Simulation summary

r2SCAN+D3(BJ) predicts that Y2H2BrI3 in P3m1 (P3m1 order with 20% unlike pairs) has a cell volume per atom of 25 Å3/atom.